r²SCAN predicts that BaRhIn [No. 14] has a field gradient Vzz (Ba) of -3.66 ×10²¹ V/m², a field gradient's asymmetry (Ba) of 0.85, a quadrupole coupling size (Ba) of 20.9 MHz, a highest NQR line (Ba) of 11.7 MHz, a field gradient Vzz (Rh) of 7.48 ×10²¹ V/m² and a field gradient's asymmetry (Rh) of 0.88.
r²SCAN+rVV10 gives K4Ag3Br10 [No. 139] an interband ε2 (3 eV) of 0.12 and an interband ε2 (5 eV) of 1.2.
r²SCAN+SOC gives In3BN2P2 [No. 115] (ε_biax = -1.5% in the (001) plane) a density of states within about 0.2 eV of the Fermi level of 0.112 states/eV per atom, an energy relative to the unstrained cell of 3.907 meV/atom and a mean in-plane stress, positive in tension of -2.517 GPa.
PET-OMat-S+D3(BJ) (machine-learned potential) gives Na3Cu3P2Se7S [No. 1] an energy of mixing from Na3Cu3P2S8 and Na3Cu3P2Se8 in the P1 structure of -2.290 meV/atom.
r²SCAN gives YAg6Al6 [Immm] a permittivity at 633 nm (ε1) of -3.3 and a permittivity at 633 nm (ε2) of 26.
r²SCAN predicts that Fe4Pt6CoNi [No. 123] (2/2 superlattice) has a magnetic moment of 1.49 μB per atom.
r²SCAN predicts that Pd5BiSe [No. 123] (remark: metallic, and in good metals electrons carry most of the heat) has a bulk over shear modulus of 5.67, a longitudinal sound speed of 3.84 km/s, a transverse sound speed of 1.45 km/s, a mean sound speed of 1.65 km/s, a Debye temperature of 189 K and a minimum lattice thermal conductivity of 0.56 W/(m K).
r²SCAN+U gives Co5Mn3O16 [No. 8] a hole mass (along b) of 4.6 m_e and a hole mass (at 14° from [101]) of 34 m_e.
PBEsol+DMFT gives Pd2Co3In3 [No. 189] (at the lattice parameters of Pd2Au3In3) a largest lasting moment of a d shell in the paramagnet of 1.684 μB and a largest instantaneous moment of a d shell of 1.892 μB.
r²SCAN predicts that a substitutional Cu impurity at the Pd site (CuPd) (6-fold site) in MgPd3O6 [No. 65] (1 out of 12) has a lattice constant a of 7.101 Å, a lattice constant b of 9.887 Å, a lattice constant c of 3.097 Å, a mean distance from the doped site to its 6 nearest neighbours of 1.990 Å and a change in volume per atom of -0.812 %.
Stillinger-Weber (force field) predicts that Hg3Zn2STe4 [No. 8] has a lowest optical phonon at the zone centre (negative if imaginary) of 41.83 cm⁻¹.
r²SCAN gives Pb5Sn2Se2Te5 [No. 160] (2 GPa) a calculated smallest direct gap of 0.545 eV.